Simulation summary

In2ZrBr6 (P4/mnc) by r2SCAN+rVV10 → unit cell volume 565.6 Å³, number of formula units Z 2